Crystal  Space group  Case  Method  Remark  Result
InTe2  C2/m  -  DFT (PBEsol)  -  lattice constant a 7.634 Å; lattice constant b 4.328 Å; lattice constant c 10.94 Å; density 6.803 g/cm³; mean distance to the nearest neighbour 2.909 Å; β of the conventional cell 91.23 °
BaSr3Ir  P21  -  r2SCAN+rVV10  -  mean Bader charge (Ba) 0.65 e; mean Bader charge (Sr) 0.72 e; mean Bader charge (Ir) -2.79 e
baddeleyite-type niobium oxynitride  -  temperature: 300  DFT (r2SCAN)  -  lattice thermal conductivity in its best direction at 300 K by the Boltzmann equation in r2SCAN 19.97 W/(m K); mean lattice thermal conductivity with one isotope of each element at 300 K by the Boltzmann equation in r2SCAN 19.27 W/(m K); share of the heat-carrying phonons' scattering that is by four-phonon collisions at 300 K by the Boltzmann equation in r2SCAN 2.6 %; free path beyond which half of the heat is carried at 300 K by the Boltzmann equation in r2SCAN 51.0 nm; lattice thermal conductivity along a at 300 K by the Boltzmann equation in r2SCAN 18.28 W/(m K); lattice thermal conductivity along b at 300 K by the Boltzmann equation in r2SCAN 19.97 W/(m K)
TiNb3Mo4  Pmmm  -  DFT (r2SCAN)  metallic, and in good metals electrons carry most of the heat  bulk over shear modulus 3.90; longitudinal sound speed 5.63 km/s; transverse sound speed 2.46 km/s; mean sound speed 2.78 km/s; Debye temperature 325 K; minimum lattice thermal conductivity 0.91 W/(m K)
silicon  -  Cl at an interstitial site neighboring a Sb substitutional  hybrid DFT (HSE06)  -  net spin moment (charge 0) 0 μB
In3Ga3P5As  P3m1  +1% axial strain in the [1-100] direction  DFT (r2SCAN)  -  calculated smallest direct gap 0.956 eV
SrNi4Ga8  I4/mmm  -  DFT (r2SCAN)  -  plasma frequency 4.14 eV; rms Fermi velocity 5.52 ×10⁵ m/s; resistivity times mean free path 17.4 ×10⁻¹⁶ Ω m²; lowest plasma frequency 3.36 eV; highest plasma frequency 4.48 eV; resistivity times mean free path along best axis 15.3 ×10⁻¹⁶ Ω m²
Sr2YCu2MnO7  Ima2  -  hybrid DFT (HSE06)  -  calculated band gap 2.17 eV
SnF4  I4/mmm  F vacancy, site 4e at 0 0 0.25  r2SCAN+rVV10 with HSE06 band edges  -  zero phonon line (hole capture at charge 0) 4.39 eV; relaxation energy (hole capture at charge 0) 1.44 eV; mean phonon energy (hole capture at charge 0) 64 meV; lower bound on the Huang Rhys factor (hole capture at charge 0) 22.6; classical barrier to nonradiative capture (hole capture at charge 0) 1.51 eV; emission peak if radiative (hole capture at charge 0) 2.95 eV
Hf5S2Se6Te2  P3m1  (0001) biaxial strain, ε_∥ = +2.4%, ε_⊥ = 0  r2SCAN+D3(BJ)  -  energy relative to the unstrained cell 11.79 meV/atom; mean in-plane stress, positive in tension 3.054 GPa
Mn4FeAl5  P4/mmm  -  DFT (PBEsol)  -  lowest optical phonon at the zone centre (negative if imaginary) 95.93 cm⁻¹
YSc4In5  P4/mmm  -  DFT (r2SCAN)  -  elastic constant (C11) 83.7 GPa; elastic constant (C12) 61.4 GPa; elastic constant (C13) 59.8 GPa; elastic constant (C33) 97.4 GPa; elastic constant (C44) 59.0 GPa; elastic constant (C66) 49.3 GPa
Hg2PtCu3  P-3m1  -  DFT (r2SCAN)  -  lowest optical phonon at the zone centre (negative if imaginary) 56.98 cm⁻¹
sodium molybdate  Fd-3m  temperature: 300, mass of: Na, mass: 107.9  Boltzmann equation in PET-MAD, on a structure that the potential relaxed and DFT didn't, with Na's mass set to 107.9  -  share of the lattice thermal conductivity that is tunnelling between modes at 300 K by the Boltzmann equation in a learned potential, with one element's mass changed 8.60 %; share of the heat-carrying phonons' scattering that is by four-phonon collisions at 300 K by the Boltzmann equation in a learned potential, with one element's mass changed 18.8 %; free path beyond which half of the heat is carried at 300 K by the Boltzmann equation in a learned potential, with one element's mass changed 13.5 nm; lattice thermal conductivity along a at 300 K by the Boltzmann equation in a learned potential, with one element's mass changed 2.51 W/(m K); lattice thermal conductivity along b at 300 K by the Boltzmann equation in a learned potential, with one element's mass changed 2.51 W/(m K); lattice thermal conductivity along c at 300 K by the Boltzmann equation in a learned potential, with one element's mass changed 2.51 W/(m K)
CuPd3O8  C2/m  -  hybrid DFT (HSE06)  -  calculated least direct gap 1.08 eV
TlCu2F8  I422  -  DFT (r2SCAN)  -  formation energy -1.75 eV per atom